Computed values

Compound & Space group & Functional & Result \\
\hline
CaZnMoO5 & C2/m & r2SCANh & unit-cell volume (32 atoms) 537.0 Å³; volume per atom 16.78 Å³ \\
Ca6Cu2AuBi3 & Immm & DFT (PBEsol) & unit-cell volume 619.3 Å³; number of atoms in the cell 24 \\
CaLa4Si3O13 & P-3 & r2SCAN+rVV10 & unit-cell volume 572.0 Å³; number of atoms in the cell 42 \\
CuSbS & Pnma & DFT (r2SCAN) & unit-cell volume (Z = 4) 269.8 Å³ \\
MgCu4Zn & F-43m & DFT (PBEsol) & unit-cell volume 317.5 Å³; number of formula units Z 4 \\
B2NAs & P-6m2 & rev-vdW-DF2 & unit-cell volume (4 atoms) 53.94 Å³ \\
Pd3PtHg4 & I4/mmm & DFT (r2SCAN) & unit-cell volume (16 atoms) 280.6 Å³ \\
YNi2Zn10 & Fmmm & DFT (r2SCAN) & unit-cell volume (52 atoms) 751.4 Å³ \\
ScNbP2 & R-3m & r2SCAN+SOC & unit-cell volume (hexagonal axes) 206.8 Å³; number of atoms in the cell 12 \\
NbVC2 & R-3m & DFT (PBE) & unit-cell volume (hexagonal axes, Z = 3) 121.9 Å³ \\
Mo5NbRh2 & P-4m2 & r2SCAN+SOC & unit-cell volume (Z = 1) 124.1 Å³ \\
ordered CuMgHg1.5Cd0.5GaTe5 & C2 & r2SCAN+rVV10 & unit-cell volume 1246 Å³; number of atoms in the cell 40 \\
CdZnSb2 & P212121 & r2SCAN+rVV10 & unit-cell volume 422.4 Å³; number of formula units Z 4; volume per atom 26.40 Å³ \\
SnGe & R3m & GFN1-xTB (tight binding) & unit-cell volume (hexagonal axes) 861.9 Å³; number of formula units Z 15 \\
Ca2NiN2 & C2/m & DFT (PBEsol) & unit-cell volume 293.6 Å³; number of formula units Z 4 \\
K3WO4F & P-43m & DFT (PBEsol) & unit-cell volume (9 atoms) 177.1 Å³ \\
barium carbonate (BaCO3) & Pnma & PBE+D3(BJ) & unit-cell volume 315.9 Å³; number of atoms in the cell 20; volume per atom 15.79 Å³ \\
Ti2NiSi2 & P4/mbm & DFT (r2SCAN) & unit-cell volume 137.3 Å³; number of formula units Z 2; volume per atom 13.73 Å³ \\
Tl2Ti2O7 & C2/m & hybrid DFT (HSE06) & unit-cell volume 318.6 Å³; number of atoms in the cell 22 \\
B2 AgZn & - & DFT (PBE) & unit-cell volume 32.28 Å³; number of formula units Z 1 \\
Ti3Ru4 & I4/mmm & AM05 & unit-cell volume (Z = 2) 197.8 Å³ \\
YSc2Al2N5 & C2/m & DFT (PBE) & unit-cell volume 221.1 Å³; number of atoms in the cell 20 \\
Mo2TiSiC4 & P3m1 & DFT (PBEsol) & unit-cell volume 96.04 Å³; number of atoms in the cell 8 \\
Pt3Ni5Si4 & P3m1 & DFT (PBEsol) & unit-cell volume 147.4 Å³; number of formula units Z 1 \\